Simulation summary

With r²SCAN+rVV10, we obtain for C₈H₁₈S₂Te in C2/c, monoclinic a Bader volume averaged over C sites of 8.8 Å³, a Bader volume averaged over H sites of 7.0 Å³, a Bader volume averaged over Te sites of 34.6 Å³ and a Bader volume averaged over S sites of 28.4 Å³.